Calculated properties

- cubic AuCs (Pm-3m, No. 221), +1% biaxial strain in the (001) plane, other dimensions held: PBEsol+D3(BJ) E_strained − E_unstrained 0.864 meV atom⁻¹, mean in-plane stress σ∥ (positive = tensile) 0.429 GPa
- cubic GeTiO4 (F-43m, No. 216), -3% biaxial strain in the (001) plane: rigid-ion Morse (force field) E_strained − E_unstrained 9.778 meV atom⁻¹, mean in-plane stress σ∥ (positive = tensile) -2.405 GPa
- 2H-SiC (P63mc, No. 186), +3% biaxial strain in the (0001) plane: GGA-PBE E_strained − E_unstrained 31.24 meV atom⁻¹, mean in-plane stress σ∥ (positive = tensile) 15.46 GPa
- tetragonal Ca3BN3 (P4/mmm, No. 123), -3.6% biaxial strain in the (001) plane, other dimensions held: MS2 E_strained − E_unstrained 31.74 meV atom⁻¹, mean in-plane stress σ∥ (positive = tensile) -9.987 GPa
- antifluorite Na2Se, -2% biaxial strain in the (110) plane: PET-OMat-S (machine-learned potential) E_strained − E_unstrained 2.927 meV atom⁻¹, mean in-plane stress σ∥ (positive = tensile) -0.920 GPa
- trigonal ordered Hg0.25Zn0.75Te (P3m1, No. 156), +1.5% biaxial strain in the (11-20) plane: GGA-PBE E_strained − E_unstrained 3.237 meV atom⁻¹, mean in-plane stress σ∥ (positive = tensile) 1.109 GPa
- KTaO3 (Pm-3m), -4.5% uniaxial strain along [001], other dimensions held: PET-OMAD-S (machine-learned potential) E_strained − E_unstrained 40.88 meV atom⁻¹, uniaxial stress (tension positive) -25.09 GPa
- cubic ZnTe (F-43m, No. 216), +3% uniaxial strain along [111], other dimensions held: bond-order (force field) E_strained − E_unstrained 6.581 meV atom⁻¹, uniaxial stress (tension positive) 2.436 GPa
- CuAu-ordered GaSb0.5As0.5, -1.6% biaxial strain in the (100) plane: GGA-PBEsol E_strained − E_unstrained 5.290 meV atom⁻¹, mean in-plane stress σ∥ (positive = tensile) -2.050 GPa
- trigonal GeSi2 (P3m1, No. 156), -1% uniaxial strain along [0001]: GFN1-xTB (tight binding) E_strained − E_unstrained 0.930 meV atom⁻¹, uniaxial stress (tension positive) -1.313 GPa
- tetragonal ordered BaZr0.5Ti0.5O3 (P4mm, No. 99), -3% biaxial strain in the (110) plane: rigid-ion Morse (force field) (remark: doubtful) E_strained − E_unstrained 25.92 meV atom⁻¹, mean in-plane stress σ∥ (positive = tensile) -10.71 GPa
- trigonal ordered Mg0.5Hg0.5Se (P3m1, No. 156), -2.25% uniaxial strain along [1-100], other dimensions held: PW91 E_strained − E_unstrained 3.114 meV atom⁻¹, uniaxial stress (tension positive) -1.491 GPa
- Ruddlesden-Popper TiSr2O4 (I4/mmm, No. 139), -0.5% uniaxial strain along [001]: GGA-PBEsol E_strained − E_unstrained 0.262 meV atom⁻¹, uniaxial stress (tension positive) -1.056 GPa
- tetragonal B2NAs (P-4m2, No. 115), +2% biaxial strain in the (100) plane, other dimensions held: GGA-PBEsol E_strained − E_unstrained 12.23 meV atom⁻¹, mean in-plane stress σ∥ (positive = tensile) 10.09 GPa
- Al2ZnO4 spinel (Fd-3m, No. 227), +2.4% uniaxial strain along [001], other dimensions held: PBEsol+D3 E_strained − E_unstrained 4.856 meV atom⁻¹, uniaxial stress (tension positive) 6.850 GPa
- tetragonal ordered Sn0.5Si0.5O2 (I-4, No. 82), -3.6% uniaxial strain along [001], other dimensions held: GGA-PBEsol E_strained − E_unstrained 3.024 meV atom⁻¹, uniaxial stress (tension positive) -1.119 GPa
- ZnO (F-43m), +2% uniaxial strain along [001], other dimensions held: PBE+D3(BJ) E_strained − E_unstrained 2.707 meV atom⁻¹, uniaxial stress (tension positive) 3.201 GPa
- trigonal ordered Si0.5Ge0.5 (P-3m1, No. 164), +3% biaxial strain in the (0001) plane, other dimensions held: GFN1-xTB (tight binding) E_strained − E_unstrained 21.89 meV atom⁻¹, mean in-plane stress σ∥ (positive = tensile) 4.599 GPa
- rhombohedral GeGa2Te4 (R-3m, No. 166), +2.4% biaxial strain in the (0001) plane: rev-vdW-DF2 (remark: doubtful) E_strained − E_unstrained 6.415 meV atom⁻¹
- zinc-blende BP, -0.5% uniaxial strain along [111]: DFT-LDA E_strained − E_unstrained 0.381 meV atom⁻¹, uniaxial stress (tension positive) -2.165 GPa
- trigonal AlGaInP3 (P3m1, No. 156), -2% biaxial strain in the (0001) plane: GFN1-xTB (tight binding) E_strained − E_unstrained 8.562 meV atom⁻¹, mean in-plane stress σ∥ (positive = tensile) -3.021 GPa
- rock-salt SrO (Fm-3m), +1% biaxial strain in the (111) plane, other dimensions held: rigid-ion Morse (force field) E_strained − E_unstrained 1.768 meV atom⁻¹, mean in-plane stress σ∥ (positive = tensile) 1.627 GPa
- trigonal MgGeN2 (P3m1, No. 156), +1.6% biaxial strain in the (0001) plane, other dimensions held: DFT-LDA E_strained − E_unstrained 6.325 meV atom⁻¹, mean in-plane stress σ∥ (positive = tensile) 5.093 GPa
- graphite (C) (P63/mmc), +1.5% biaxial strain in the (0001) plane, other dimensions held: DFT-LDA E_strained − E_unstrained 15.19 meV atom⁻¹, mean in-plane stress σ∥ (positive = tensile) 18.11 GPa